Calculated properties

r²SCAN predicts that SrAu2Ga5 (space group Immm) has a hull distance of 70 meV atom⁻¹, a cohesive energy per atom of 3.24 eV atom⁻¹, a DOS at the Fermi level of 0.31 per eV per atom, an unenhanced Sommerfeld coefficient γ of 5.84 mJ/(mol K²), a volumetric mass density of 8.65 g cm⁻³ and a DFT+SOC formation energy of -0.399 eV atom⁻¹.

PBEsol+DMFT predicts that Pd8Sc (space group I4/mmm, tetragonal) has a γ of 19.512 mJ/(mol K²).